Q: What does r2SCAN give for Sm6TaO12 in R-3?
A: The volume of the conventional unit cell (hexagonal axes, 57 atoms) is 831.1 Å³.